crystal & space group & system & theory & result \\
\hline
Zn$_{2}$Ag$_{3}$Mg$_{2}$ & C2/m & - & DFT (r2SCAN) & average QTAIM atomic volume of Mg 6.2 Å^3; average QTAIM atomic volume of Ag 22.8 Å^3; average QTAIM atomic volume of Zn 18.4 Å^3 \\
Zn$_{2}$GeSiAs$_{4}$ & I$\bar{4}$ & - & DFT (r2SCAN) & electron band mass 0.18 m₀ \\
3R-FeCuO$_{2}$ & - & - & r2SCAN+U & minimum copper–oxygen bond distance d$_{min}$ 1.83 Å; minimum iron–oxygen bond distance d$_{min}$ 2.03 Å \\
ZnPt$_{2}$Sc$_{3}$ & P$\bar{3}$m1 & - & DFT (r2SCAN) & elastic modulus c$_{11}$ 191 GPa; elastic modulus c$_{12}$ 104 GPa; elastic modulus c$_{13}$ 79.1 GPa; elastic modulus c$_{33}$ 173 GPa; elastic modulus c$_{44}$ 25.3 GPa; elastic modulus c$_{14}$ 2.0 GPa \\
TaNb5C4 & C2/m & - & DFT (r2SCAN) & Im ε$_{inter}$ at ħω = 3 eV 17; Im ε$_{inter}$ at ħω = 5 eV 12 \\
Rb$_{2}$SeBr$_{4}$I$_{2}$ & C2/m & - & DFT-LDA & ε$_{∞}$ (isotropic average) 5.192; long-wavelength refractive index n$_{∞}$ averaged over polarisation directions 2.279 \\
RbMgPuBr6 & P-31c & - & r2SCAN+U & principal EFG component V$_{zz}$ at the Rb site -1.53 ×10²¹ V/m²; asymmetry parameter η of the Rb EFG tensor 0.13; magnitude of C$_{Q}$(Rb) 4.94 MHz; highest-frequency Rb NQR line 2.48 MHz; principal EFG component V$_{zz}$ at the Mg site -0.106 ×10²¹ V/m²; asymmetry parameter η of the Mg EFG tensor 0.44 \\
PdV$_{2}$ & P4/nmm & at 2 GPa & optB86b-vdW & average DOS within approximately ±0.2 eV of the Fermi level 0.903 states/eV per atom \\
YTa3N6 & Cmcm & - & DFT (r2SCAN) & mass per unit volume 9.69 g/cm^3; energy above the convex hull of competing phases 36 meV/atom; cohesion energy 7.07 eV per atom \\
AlRu$_{3}$Ge$_{2}$ & P4/mmm & - & DFT (r2SCAN) & maximum ρλ over the transport axes 14.9 ×10⁻¹⁶ Ω m² \\
Zr5Cu4Al & P4/mmm & - & DFT (r2SCAN) & real part of the dielectric function at 633 nm -2.1; imaginary part of the relative permittivity at 633 nm 18 \\
RaHfAs2 & R-3m & - & r2SCAN+rVV10 & DOS at E$_{F}$ 0.13 per eV per atom \\
GaLiK$_{2}$F$_{6}$ & Fm$\bar{3}$m & - & DFT (r2SCAN) & minimum gallium–fluorine bond distance d$_{min}$ 1.90 Å; minimum lithium–fluorine bond distance d$_{min}$ 2.06 Å; minimum potassium–fluorine bond distance d$_{min}$ 2.80 Å \\
W$_{3}$Te$_{2}$Se$_{4}$ & P$\bar{6}$m2 & Re substitutional on W, under growth conditions most conducive to the defect, on the 1a site at (0, 0, 0) & r2SCAN+rVV10 with HSE06 band edges & formation energy in the +1 charge state with the Fermi level at the valence band maximum -0.09 eV; formation energy in the 0 charge state with the Fermi level at the valence band maximum 0.95 eV \\
NiKSbBr$_{2}$Cl$_{4}$ & C2 & - & DFT (r2SCAN) & total magnetic moment per atom 0.22 Bohr magnetons per atom \\
FeCu2Al7 & P4/mnc & Fe 2p core level, reference: LaFePO, in space group 129 & DFT (r2SCAN) & electron binding energy with the Fermi level taken as zero 706.81 eV; binding energy shift ΔE$_{B}$ 0.01 eV; core-level binding energy shift due to initial-state effects -0.14 eV; BE shift due to core-hole screening 0.15 eV \\